* TiTa₂Al (P4/mmm): r2SCAN absolute value of the nuclear quadrupole coupling constant of tantalum 719 MHz, highest NQR transition frequency for Ta 151 MHz, electric field gradient V_zz at Al -0.93 ×10²¹ V/m², EFG asymmetry (Al) 0.00, absolute value of the nuclear quadrupole coupling constant of aluminum 3.30 MHz, highest NQR transition frequency for Al 0.989 MHz
* Ca₃MgI₂Br₆ (C2/m): r2SCAN+rVV10 absolute value of the nuclear quadrupole coupling constant of iodine 254 MHz, highest NQR transition frequency for I 68.9 MHz
* ScMgB (P3̄m1): r2SCAN absolute value of the nuclear quadrupole coupling constant of magnesium 3.57 MHz, highest NQR transition frequency for Mg 1.07 MHz, electric field gradient V_zz at B 0.21 ×10²¹ V/m², EFG asymmetry (B) 0.00, absolute value of the nuclear quadrupole coupling constant of boron 0.205 MHz, highest NQR transition frequency for B 0.102 MHz
* BaPdIn (P213): r2SCAN absolute value of the nuclear quadrupole coupling constant of palladium 153 MHz, highest NQR transition frequency for Pd 46.0 MHz, electric field gradient V_zz at In 16.2 ×10²¹ V/m², EFG asymmetry (In) 0.00, absolute value of the nuclear quadrupole coupling constant of indium 303 MHz, highest NQR transition frequency for In 50.5 MHz
* LiAlTeSe (Cc): r2SCAN+rVV10 absolute value of the nuclear quadrupole coupling constant of aluminum 0.701 MHz, highest NQR transition frequency for Al 0.194 MHz, electric field gradient V_zz at Te -28.0 ×10²¹ V/m², EFG asymmetry (Te) 0.79, electric field gradient V_zz at Se -15.7 ×10²¹ V/m², EFG asymmetry (Se) 0.95
* Sc2HfCo2 (Cmmm): r2SCAN absolute value of the nuclear quadrupole coupling constant of hafnium 110 MHz, highest NQR transition frequency for Hf 23.6 MHz, electric field gradient V_zz at Co 0.41 ×10²¹ V/m², EFG asymmetry (Co) 0.09, absolute value of the nuclear quadrupole coupling constant of cobalt 4.15 MHz, highest NQR transition frequency for Co 0.888 MHz
* BiGaWO₆ (P3̄1c): r2SCAN absolute value of the nuclear quadrupole coupling constant of gallium 1.40 MHz, highest NQR transition frequency for Ga 0.699 MHz, electric field gradient V_zz at W 7.88 ×10²¹ V/m², EFG asymmetry (W) 0.00, electric field gradient V_zz at O -3.37 ×10²¹ V/m², EFG asymmetry (O) 0.68
* CaLaFe₂O₆ (P2₁/m): r2SCAN+U absolute value of the nuclear quadrupole coupling constant of lanthanum 29.2 MHz, highest NQR transition frequency for La 5.80 MHz
* Na2TlSbS4 (P-421c): r2SCAN+rVV10 absolute value of the nuclear quadrupole coupling constant of sulfur 31.7 MHz, highest NQR transition frequency for S 15.9 MHz
* BaNi₂Al₉ (P6/mmm): r2SCAN absolute value of the nuclear quadrupole coupling constant of nickel 6.96 MHz, highest NQR transition frequency for Ni 3.48 MHz
* Sc₂Pd₂Al (Immm): r2SCAN absolute value of the nuclear quadrupole coupling constant of palladium 226 MHz, highest NQR transition frequency for Pd 67.3 MHz, electric field gradient V_zz at Al 3.06 ×10²¹ V/m², EFG asymmetry (Al) 0.66, absolute value of the nuclear quadrupole coupling constant of aluminum 10.9 MHz, highest NQR transition frequency for Al 3.04 MHz
* CsYVCl6 (P312): r2SCAN+U+rVV10 absolute value of the nuclear quadrupole coupling constant of chlorine 10.0 MHz, highest NQR transition frequency for Cl 5.38 MHz